[PBEsol+DMFT] FeAlSe3 (Cmc21): coefficient of the T-linear term in the electronic heat capacity = 14.035 mJ/(mol K²)
[r2SCAN meta-GGA] Ce3Sn5 (Cmcm): energy above the convex hull = 6 meV/atom, atomization energy per atom = 4.24 eV atom⁻¹, density of states at the Fermi energy = 0.82 per eV per atom, unenhanced Sommerfeld coefficient γ = 15.52 mJ/(mol K²), ρ_calc = 7.43 g/cm³, formation enthalpy with spin-orbit coupling = -0.709 eV atom⁻¹
[r2SCAN+rVV10] ZnC2O4·4H2O (P3121): phonon contribution to the entropy (T = 50 K) = 32 J/(mol K), phonon contribution to the entropy (T = 100 K) = 89 J/(mol K), phonon contribution to the entropy (T = 200 K) = 194 J/(mol K), phonon contribution to the entropy (T = 298 K) = 279 J/(mol K), phonon contribution to the entropy (T = 600 K) = 481 J/(mol K), phonon contribution to the entropy (T = 1000 K) = 663 J/(mol K)
[r2SCAN meta-GGA] Au2GaSb (R3m): energy above the convex hull = 69 meV/atom, atomization energy per atom = 3.13 eV atom⁻¹, density of states at the Fermi energy = 0.34 per eV per atom, unenhanced Sommerfeld coefficient γ = 3.20 mJ/(mol K²), ρ_calc = 11.39 g/cm³, formation enthalpy with spin-orbit coupling = -0.074 eV atom⁻¹
[r2SCAN meta-GGA] Hf2ZrTi3N6 (C2/m): energy above the convex hull = 59 meV/atom, atomization energy per atom = 6.99 eV atom⁻¹, density of states at the Fermi energy = 0.38 per eV per atom, unenhanced Sommerfeld coefficient γ = 10.8 mJ/(mol K²), ρ_calc = 8.77 g/cm³, formation enthalpy with spin-orbit coupling = -1.887 eV atom⁻¹
[r2SCAN+rVV10] YAgTe2 (P3m1): constant-volume heat capacity at 50 K = 53.6 J/(mol K), constant-volume heat capacity at 100 K = 82.0 J/(mol K), constant-volume heat capacity at 200 K = 94.8 J/(mol K), constant-volume heat capacity at 298 K = 97.6 J/(mol K), constant-volume heat capacity at 600 K = 99.2 J/(mol K), constant-volume heat capacity at 1000 K = 99.6 J/(mol K)
[r2SCAN, harmonic, at constant volume] NaN3 (I4/mcm): constant-volume heat capacity at 298 K (r2SCAN, harmonic approximation) = 70.8 J/(mol K) [expt.: NaN3 (R-3m): heat capacity 76.6 J/(mol K) (298 K)]
[r2SCAN meta-GGA] CoIr3 (P63/mmc): energy above the convex hull = 46 meV/atom, atomization energy per atom = 6.48 eV atom⁻¹, density of states at the Fermi energy = 0.84 per eV per atom, unenhanced Sommerfeld coefficient γ = 7.96 mJ/(mol K²), ρ_calc = 19.43 g/cm³, formation enthalpy with spin-orbit coupling = 0.041 eV atom⁻¹
[DFT-LDA] CsCl-type CsI (Pm-3m): mean linear expansion coefficient α at 300 K = 38.88 ppm/°C, thermodynamic Grüneisen parameter γth at 300 K = 2.057, heat capacity at constant pressure (300 K) = 53.14 J/(mol K), entropy at 298.15 K = 117.52 J/(mol K) [expt.: linear thermal expansion coefficient 50 10⁻⁶/K (cubic, single crystal), Grüneisen parameter 2 (expansion), heat capacity 51.9 J/(mol K) (298 K), standard entropy 127 J/(mol K) (298 K)]
[r2SCAN meta-GGA] Y2NiOs3 (R-3m): energy above the convex hull = 0.0 meV/atom, atomization energy per atom = 6.57 eV atom⁻¹, density of states at the Fermi energy = 0.51 per eV per atom, unenhanced Sommerfeld coefficient γ = 7.14 mJ/(mol K²), ρ_calc = 12.96 g/cm³, formation enthalpy with spin-orbit coupling = -0.374 eV atom⁻¹
[PBEsol+DMFT] Co8Al (I4/mmm), (001) facet, 3.5 Å thick layer: coefficient of the T-linear term in the electronic heat capacity = 577.53 mJ/(mol K²)
[r2SCAN meta-GGA] La4AuGeO (Cmcm): energy above the convex hull = 68 meV/atom, atomization energy per atom = 5.10 eV atom⁻¹, density of states at the Fermi energy = 0.56 per eV per atom, unenhanced Sommerfeld coefficient γ = 9.17 mJ/(mol K²), ρ_calc = 7.35 g/cm³, formation enthalpy with spin-orbit coupling = -1.415 eV atom⁻¹